First-principles data

DFT-r2SCAN gives La₅TlSe₂S₂ (space group Cm, No. 8) a cell volume V of 574.5 Å³ and a number of atoms in the cell of 20.

DFT-r2SCAN gives Ta2Nb10RuAu3 (space group Pmmm) a cell volume V (Z = 1) of 280.8 Å³.

DFT-r2SCAN predicts that Pd₂Cu₃Zn₄ (space group C2/m, No. 12) has a cell volume V (Z = 2) of 235.8 Å³.

r²SCAN+SOC gives MgZnLa₂In₂ (space group Cmme, No. 67) a cell volume V of 666.8 Å³ and a number of atoms in the cell of 24.

DFT-r2SCAN gives Gd₂LuNi₃Pb₃ (space group Amm2, No. 38) a cell volume V (18 atoms) of 373.1 Å³.

DFT-PBEsol gives MgInVCl₆ (space group P312, No. 149) a cell volume V (Z = 1) of 231.5 Å³.

DFT-PBEsol predicts that B4 MgSe has a cell volume V (4 atoms) of 104.6 Å³.

DFT-PBE gives Sn2ZrTiO6 (space group P4mm) a cell volume V of 143.4 Å³, a number of formula units Z of 1 and a volume per atom of 14.34 Å³.